Calculated properties

- Zn2TaMoO6 [#11]: r²SCAN+U shifted to the HSE06 gap index of refraction for b-polarized light (589 nm) 2.33, index of refraction at 589 nm for light polarized 35° from the c-axis 2.47, n (λ = 589 nm, E at 33° to a) 2.51
- Ir3Ga2Al [P4/mmm], (101) surface, 8.6 Å film: r²SCAN+SOC (remark: doubtful: it includes the strain energy of another functional's geometry) γ_surf 2.17 J m⁻²